First-principles data

At the DFT-r2SCAN level, LiNpSb2 (P4/nmm) shows a strain at the best match to diamond(001) that keeps its symmetry of 17.1 %, a smallest cell that fits diamond(001) within 2% of 165 Å², a strain at the best simple match to diamond(001) that keeps its symmetry of 17.1 % and a strain at the best simple match to diamond(001) of 17.1 %.